Computed values

r2SCAN predicts that AlTaO4 (aluminum tantalate) in #12 (temperature: 600 K) has a median free path (heat carriers) of 40 nm, a median speed (heat carriers) of 3.3 km/s and a median lifetime (heat carriers) of 10 ps.
r2SCAN+U gives layered LCO (temperature: 300 K) a median free path (heat carriers) of 29 nm, a median speed (heat carriers) of 5.1 km/s and a median lifetime (heat carriers) of 5.4 ps.